First-principles data

crystal  symmetry  system  theory  remark  result
tetragonal NdB2C2  P4/mbm, #127  -  r2SCAN  metallic, and in good metals electrons carry most of the heat  electronic thermal conductivity from the Wiedemann–Franz law at 300 K 46 W m⁻¹ K⁻¹; Pugh's ductility index (B/G) 1.38; longitudinal speed of sound 7.84 km s⁻¹; S-wave velocity V_S 4.76 km s⁻¹; mean acoustic wave velocity 5.26 km s⁻¹; Debye characteristic temperature 702 K; minimal lattice thermal conductivity (k_min) 1.9 W m⁻¹ K⁻¹
orthorhombic ordered Hf0.75Zr0.25  Pmm2, #25  -  r2SCAN  metallic, and in good metals electrons carry most of the heat  electronic thermal conductivity from the Wiedemann–Franz law at 300 K 22 W m⁻¹ K⁻¹; Pugh's ductility index (B/G) 1.87; longitudinal speed of sound 3.98 km s⁻¹; S-wave velocity V_S 2.23 km s⁻¹; mean acoustic wave velocity 2.48 km s⁻¹; Debye characteristic temperature 261 K; minimal lattice thermal conductivity (k_min) 0.59 W m⁻¹ K⁻¹
tetragonal Al2Zn2Ba  I4/mmm, #139  -  r2SCAN  metallic, and in good metals electrons carry most of the heat  κ_e at 300 K (Wiedemann–Franz, PBEsol) 41 W m⁻¹ K⁻¹; Pugh's ductility index (B/G) 1.38; longitudinal speed of sound 4.67 km s⁻¹; S-wave velocity V_S 2.83 km s⁻¹; mean acoustic wave velocity 3.13 km s⁻¹; Debye characteristic temperature 332 K; minimal lattice thermal conductivity (k_min) 0.73 W m⁻¹ K⁻¹
rhombohedral In2Rh3Sc2  R-3m, #166  -  r2SCAN  metallic, and in good metals electrons carry most of the heat  electronic thermal conductivity from the Wiedemann–Franz law at 300 K 53 W m⁻¹ K⁻¹; Pugh's ductility index (B/G) 2.94; longitudinal speed of sound 4.75 km s⁻¹; S-wave velocity V_S 2.30 km s⁻¹; mean acoustic wave velocity 2.58 km s⁻¹; Debye characteristic temperature 292 K; minimal lattice thermal conductivity (k_min) 0.75 W m⁻¹ K⁻¹
tetragonal Al3Ir2Rh  P4/mmm, #123  -  r2SCAN  metallic, and in good metals electrons carry most of the heat  electronic thermal conductivity from the Wiedemann–Franz law at 300 K 140 W m⁻¹ K⁻¹; Pugh's ductility index (B/G) 1.89; longitudinal speed of sound 5.89 km s⁻¹; S-wave velocity V_S 3.28 km s⁻¹; mean acoustic wave velocity 3.65 km s⁻¹; Debye characteristic temperature 458 K; minimal lattice thermal conductivity (k_min) 1.2 W m⁻¹ K⁻¹
SrMgZn  P4/nmm  -  r2SCAN  metallic, and in good metals electrons carry most of the heat  electronic thermal conductivity from the Wiedemann–Franz law at 300 K 47 W m⁻¹ K⁻¹; Pugh's ductility index (B/G) 1.91; longitudinal speed of sound 3.83 km s⁻¹; S-wave velocity V_S 2.13 km s⁻¹; mean acoustic wave velocity 2.37 km s⁻¹; Debye characteristic temperature 232 K; minimal lattice thermal conductivity (k_min) 0.49 W m⁻¹ K⁻¹
cubic RhTa3  Pm-3n, #223  -  r2SCAN  metallic, and in good metals electrons carry most of the heat  electronic thermal conductivity from the Wiedemann–Franz law at 300 K 34 W m⁻¹ K⁻¹; Pugh's ductility index (B/G) 2.01; longitudinal speed of sound 5.00 km s⁻¹; S-wave velocity V_S 2.74 km s⁻¹; mean acoustic wave velocity 3.05 km s⁻¹; Debye characteristic temperature 353 K; minimal lattice thermal conductivity (k_min) 0.88 W m⁻¹ K⁻¹
trigonal V6C5  P3112, #151  300 K  r2SCAN  metallic, and in good metals electrons carry most of the heat; the lattice part leaves out scattering by electrons, so may be too high  κ_e at 300 K (Wiedemann–Franz, PBEsol) 13 W m⁻¹ K⁻¹; a-axis lattice thermal conductivity of a single 100 nm grain 20 W m⁻¹ K⁻¹; lattice contribution to the thermal conductivity along b within one grain of size 100 nm 20 W m⁻¹ K⁻¹; lattice contribution to the thermal conductivity along c within one grain of size 100 nm 18 W m⁻¹ K⁻¹